Simulation summary

formula & space group & functional & energy above hull (E_hull) [meV/atom] & cohesive energy per atom [eV atom⁻¹] & D(E_F) [per eV per atom] & bare linear specific-heat coefficient γ_b [mJ/(mol K²)] & theoretical density [g cm⁻³] & spin-orbit-corrected formation energy per atom [eV atom⁻¹] & experimental value \\
\hline
monoclinic Y₆Pt₂Se₃S & C2/m, #12 & r2SCAN meta-GGA & 28 & 5.72 & 0.50 & 14.2 & 6.82 & -1.836 & - \\
rhombohedral uranium monoantimonide (USb) & R3̄m, #166 & r2SCAN+rVV10 & 0.0 & 5.06 & 0.29 & 1.38 & 9.64 & -0.644 & USb (Fm-3m): cohesive energy = 930 kJ/mol, or 4.82 eV per atom (heats of formation), formation enthalpy = -139 kJ/mol (298.15 K, direct reaction calorimetry); USb (NaCl type, Fm-3m): density = 9.98 g/cm³ \\